When KCeSe<sub>4</sub> (P4/nbm) is calculated with PBEsol+SOC (remark: doubtful: the run may have ended in a false, metastable or unconverged electronic or spin state; other calculations of this phase find no net moment), the magnetic moment per formula unit is 0.94 μB.

When Na2PdBr4 (P21/c) is calculated with r2SCAN+rVV10, the net moment is 0.00 μB/formula unit.

When Fe<sub>5</sub>Ni (P-3m1) is calculated with r2SCAN, the magnetic moment is 14.57 μB per formula unit.

When LaYO<sub>2</sub>F<sub>2</sub> (R3m) is calculated with HSE06, the magnetic moment is 0.00 μB/formula unit.

We ran r2SCAN+rVV10 on Pd<sub>2</sub>NiIn (P4/mmm) (remark: another spin order may be lower) and found that its magnetic moment is 0.71 μB/formula unit.

We ran r2SCAN on BaNd<sub>2</sub>PtO<sub>5</sub> (P4/mbm) (remark: 4f moments left out) and found that its net magnetic moment per formula unit is 0.00 μB.

We ran r2SCAN on Hg<sub>2</sub>As<sub>3</sub>P (P2<sub>1</sub>) and found that its magnetic moment per formula unit is 0.00 μB.

We ran r2SCAN on LiPa<sub>8</sub>S<sub>17</sub> (C2/m) and found that its net moment is 7.00 μB/formula unit.